EAM (force field) predicts that FeCoPt2 (space group Cmmm) has a cell volume V of 102.7 Å³ and a number of atoms in the cell of 8. PBEsol predicts that RbGeO$_{6}$I (space group #149) has a cell volume V of 141.4 Å³ and a number of formula units Z of 1. PBEsol predicts that Hg5BeSe2Te4 (space group P3m1) has a cell volume V (12 atoms) of 365.7 Å³. PBE gives zincblende nickelous oxide a cell volume V of 90.14 Å³ and a number of formula units Z of 4. EAM (force field) gives Ti$_{5}$W (space group #65) a cell volume V (Z = 2) of 208.8 Å³. r2SCAN gives Sn$_{6}$Ge (space group #4) a cell volume V of 934.6 Å³ and a number of formula units Z of 4. HSE06 gives YInCu$_{2}$Te$_{4}$ (space group #10) a cell volume V (8 atoms) of 227.1 Å³ and a volume per atom of 28.39 Å³. rigid-ion Morse (force field) predicts that Ba$_{4}$SrCaO$_{6}$ (space group #12) has a cell volume V (24 atoms) of 452.2 Å³. r2SCAN+rVV10 gives DyBr2Cl (space group C2/m) a cell volume V of 532.2 Å³ and a number of formula units Z of 4. r2SCAN gives PtSnTe (space group #198) a cell volume V (12 atoms) of 280.3 Å³ and a volume per atom of 23.36 Å³. r2SCAN+rVV10 predicts that MgHfSe3 (space group Fddd) has a cell volume V of 1898 Å³ and a number of formula units Z of 16. PBE+D3(BJ) predicts that Fe$_{4}$SeTe$_{3}$ (space group #99) has a cell volume V of 156.9 Å³, a number of formula units Z of 1 and a volume per atom of 19.61 Å³. r2SCAN gives NiAl2 (space group I4/mmm) a cell volume V of 78.31 Å³ and a number of atoms in the cell of 6. PBE predicts that NiAs-type chromium(II) telluride has a cell volume V of 93.19 Å³ and a number of atoms in the cell of 4. PBEsol predicts that ScZrN2 (space group P4/mmm) has a cell volume V of 45.90 Å³, a number of formula units Z of 1 and a volume per atom of 11.48 Å³. BEEF-vdW predicts that MgLi$_{2}$SnSSe$_{3}$ (space group #8) has a cell volume V (Z = 2) of 405.0 Å³. HSE06 gives CaAsP$_{2}$ (space group #2) a cell volume V (Z = 2) of 171.9 Å³. PBEsol predicts that ordered Hg$_{0.5}$Zn$_{0.5}$S (space group #156) has a cell volume V (8 atoms) of 177.9 Å³ and a volume per atom of 22.24 Å³. MACE-MPA-0 (a learned potential that was trained on PBE), at its own relaxed structure and not DFT's predicts that olivine-type beryllium aluminium oxide has a cell volume V (Z = 4) of 234.9 Å³. r2SCAN gives SrCa$_{2}$F$_{6}$ (space group #164) a cell volume V (Z = 1) of 128.9 Å³ and a volume per atom of 14.32 Å³. r2SCAN+D3(BJ) predicts that W$_{3}$NbS$_{6}$Te$_{2}$ (space group #44) has a cell volume V of 485.0 Å³, a number of formula units Z of 2 and a volume per atom of 20.21 Å³. PET-OMat (a learned potential that was trained on PBE), at its own relaxed structure and not DFT's predicts that orthorhombic silicon(IV) sulfide has a cell volume V (12 atoms) of 410.2 Å³ and a volume per atom of 34.18 Å³. PBEsol gives calcium indium sulfide (space group #97) a cell volume V (14 atoms) of 330.6 Å³. r2SCAN gives CdBe(SCN)$_{4}$ (space group #5) a cell volume V of 817.3 Å³ and a number of formula units Z of 2. r2SCAN+U gives ferberite (FeWO4) (space group P2/c) a cell volume V of 135.2 Å³, a number of formula units Z of 2 and a volume per atom of 11.27 Å³. r2SCAN predicts that LaFe$_{4}$Sb$_{12}$ (space group #204) has a cell volume V of 771.8 Å³ and a number of atoms in the cell of 34. r2SCAN+rVV10 predicts that Mg3Pd4Sb (space group R-3m) has a cell volume V (hexagonal axes, Z = 3) of 388.1 Å³. BLYP gives hexagonal Laves phase HfAl$_{2}$ a cell volume V of 213.5 Å³ and a number of atoms in the cell of 12. r2SCAN gives Au3TiTa3O11 (space group R-3c) a cell volume V (hexagonal axes) of 1302 Å³, a number of formula units Z of 6 and a volume per atom of 12.06 Å³. HSE06 predicts that ordered In$_{0.5}$Al$_{0.5}$S (space group #15) has a cell volume V (16 atoms) of 411.6 Å³. r2SCAN gives In3AlN4 (space group Cm) a cell volume V of 236.9 Å³, a number of formula units Z of 2 and a volume per atom of 14.80 Å³. r2SCAN predicts that MnPt$_{4}$ (space group #87) has a cell volume V (10 atoms) of 151.2 Å³.